First-principles data

| crystal | symmetry | case | theory | result |
|---|---|---|---|---|
| Ti4K2O9 | C2/m | at 600 K | DFT-r2SCAN | median vg of heat-carrying phonons along the direction of lowest κ 2.4 km s⁻¹; median phonon lifetime (heat-carrying modes, minimum-κ direction) 4.2 ps |
| InSc2N | P63/mmc | neutral indium vacancy defect (Vac_In), In-rich | DFT-r2SCAN | formation enthalpy 2.15 eV |
| CdGaAlTeS3 | P1 | - | r²SCAN+rVV10 | energy above the convex hull 51 meV atom⁻¹; E_coh per atom 3.68 eV per atom; crystallographic density Dx 4.13 g/cm^3; ΔHf (incl. SOC) -0.844 eV per atom |
| CoMn2 | I4/mmm | - | DFT-r2SCAN | volume-normalised absorption cross-section of a small spherical particle in water over 400–700 nm 9.9 μm²/μm³; volume-normalised absorption cross-section of a small spherical particle in water over 700–1350 nm 4.1 μm²/μm³ |